1. C9H6FNO3Se [P-1], on the lattice of C9H6FNO3S: rVV10 (remark: doubtful: two programs disagree under rVV10) reciprocal of the direction-averaged inverse hole effective mass 3.131 m0
2. monoclinic ordered RuPSe0.5S0.5 [Pc], superlattice with a 2 + 2 repeat: mBJ reciprocal of the direction-averaged inverse hole effective mass 0.699 m0
3. trigonal indium gallium aluminum arsenide In3GaAl2As6 [P3m1]: TASK reciprocal of the direction-averaged inverse hole effective mass 0.234 m0
4. monoclinic C3H3BrN2O3 [P21/m]: SCAN+rVV10 reciprocal of the direction-averaged inverse hole effective mass 2.604 m0
5. MgGeP2 [I-42d], +2% biaxial strain in the (001) plane: r²SCAN reciprocal of the direction-averaged inverse hole effective mass 0.296 m0, optical transition energy (median) 4.640 eV, strain energy per atom 4.378 meV per atom, ⟨σ_∥⟩ (tension positive) 1.588 GPa
6. monoclinic radium strontium aluminum arsenide Ra2SrAl2As4 [C2/m]: r²SCAN (remark: doubtful) reciprocal of the direction-averaged inverse hole effective mass 0.630 m0
7. orthorhombic Ag2PdF3Br [Amm2]: OFR2 (remark: doubtful) reciprocal of the direction-averaged inverse hole effective mass 1.739 m0
8. CdGePAs [Cc]: PBEsol+D3(BJ) (remark: doubtful: the gap is so narrow that the bands may be inverted) reciprocal of the direction-averaged inverse hole effective mass 0.053 m0
9. monoclinic SiH3F [P21/c]: rMS-RPBEl (remark: doubtful) reciprocal of the direction-averaged inverse hole effective mass 3.011 m0
10. orthorhombic calcium zinc oxide Ca3ZnO4 [Amm2]: LDA (remark: doubtful) reciprocal of the direction-averaged inverse hole effective mass 4.809 m0
11. orthorhombic InSbO3 [Pna21]: GGA-PBEsol reciprocal of the direction-averaged inverse hole effective mass 1.448 m0, Hill shear modulus 19.39 GPa, VRH Young's modulus 47.78 GPa, maximum phonon frequency at Γ (simulation cell) 673.8 cm⁻¹, ν_VRH 0.232, polycrystalline longitudinal sound velocity 3.259 km s⁻¹
12. monoclinic ordered BaMg2Si1.5Ge0.5O7 [Pm]: r²SCAN reciprocal of the direction-averaged inverse hole effective mass 4.290 m0
13. BaSr3SbBr5 [Imm2]: r²SCAN reciprocal of the direction-averaged inverse hole effective mass 0.653 m0, maximum phonon frequency at Γ (simulation cell) 147.7 cm⁻¹
14. trigonal BaAt2 [P-3m1]: rev-vdW-DF2 reciprocal of the direction-averaged inverse hole effective mass 0.584 m0, Hill shear modulus 4.49 GPa, VRH Young's modulus 11.76 GPa, C11 18.96 GPa, C12 6.41 GPa
15. cubic Ca6Si2O [Fm-3m]: r²SCAN (remark: doubtful) reciprocal of the direction-averaged inverse hole effective mass 0.585 m0
16. cubic SiCl4 [I-43m], pressurized to 2 GPa: rVV10 reciprocal of the direction-averaged inverse hole effective mass 1.445 m0